Calculated properties

Formula  Symmetry  System  Functional  Remark  Result
orthorhombic CrNiB$_3$  Cmcm, orthorhombic  -  DFT-r2SCAN  -  formation enthalpy -0.3 eV atom⁻¹
orthorhombic Al$_{20}$Si$_4$P$_{15}$  Pmma, orthorhombic  wavelength: 555, thickness: 200  DFT-r2SCAN  -  CIE b* -3; chroma C* 5; solar absorption efficiency of a flat surface 70 %; visible light transmittance of a film 200 nm thick 7 %; width of the hyperbolic energy window 0.35 eV; polarization contrast in reflectance at 555 nm 13 points
AgHBr3  P-1  -  r²SCAN+SOC  -  valence-band spin-splitting energy 0.00 meV; valence-band spin-splitting strength α$_v$ 0.00 eV Å; conduction-band spin splitting 0.00 meV; CB spin-splitting coefficient α 0.00 eV Å
BaRh(SO4)2  P-1  -  DFT-r2SCAN  -  5p-projected electron count per Ba site in the occupied bands 6.0; occupied Ba 5p band centre relative to the VBM -12.38 eV; 4d-projected electron count per Rh site in the occupied bands 7.6; occupied Rh 4d band centre relative to the VBM -1.17 eV; 3p-projected electron count per S site in the occupied bands 1.2; occupied S 3p band centre relative to the VBM -8.05 eV
orthorhombic Ga$_4$O$_3$  Pca2$_1$, orthorhombic  -  DFT-r2SCAN  -  calculated electronic band gap 0.0 eV
tetragonal Ti$_5$Ni$_4$P$_4$  I4/m, tetragonal  -  DFT-r2SCAN  -  Ti 3d PDOS at E$_F$ (states/eV/Ti atom) 1.07; Ni 3d PDOS at E$_F$ (states/eV/Ni atom) 0.76; P 3p PDOS at E$_F$ (states/eV/P atom) 0.15
orthorhombic YSc$_2$Ga$_4$  Immm, orthorhombic  -  DFT-r2SCAN  -  mean Y Bader volume 16.6 Å^3; mean Sc Bader volume 12.9 Å^3; mean Ga Bader volume 25.1 Å^3
monoclinic Ca$_4$CeN$_4$  C2/m, monoclinic  -  r²SCAN shifted to the HSE06 gap  -  calculated absorption onset energy minus bandgap 0.39 eV; direct-transition absorption onset at α = 10 × 10⁴ cm⁻¹ 1.87 eV; direct optical absorption coefficient α at λ = 589 nm 16 per μm; ideal solar cell efficiency for a 0.5 μm thick absorber with direct absorption only 24.0 %
ScMgRh2Ga2  P-3m1  -  DFT-r2SCAN  -  free-carrier plasma frequency 4.11 eV; rms band velocity at the Fermi level 6.45 ×10⁵ m/s; resistivity–mean free path product (ρλ) 19.2 ×10⁻¹⁶ Ω m²; smallest intraband plasma frequency 3.22 eV; largest principal value of ω$_p$ 4.49 eV; ρλ product along the best axis 16.3 ×10⁻¹⁶ Ω m²
cubic La$_4$Pd$_{12}$Sn  Im-3m, cubic  -  DFT-r2SCAN  metallic, and in good metals electrons carry most of the heat  Pugh's ductility index (B/G) 6.25; longitudinal sound velocity 3.83 km s⁻¹; transverse speed of sound 1.39 km s⁻¹; average acoustic velocity 1.58 km s⁻¹; Debye temperature 175 K; minimum phonon thermal conductivity 0.51 W/(m K)
orthorhombic Y$_3$InS$_6$  Pnnm, orthorhombic  -  DFT-HSE06  -  calculated E$_g$^dir 1.86 eV; calculated electronic band gap E$_g$ with SOC included 1.86 eV
hexagonal Ta$_2$BP  P6$_3$/mmc, hexagonal  -  DFT-r2SCAN  -  mean atoms-in-molecules (AIM) charge on Ta 1.54 e; mean atoms-in-molecules (AIM) charge on B -1.74 e; mean atoms-in-molecules (AIM) charge on P -1.33 e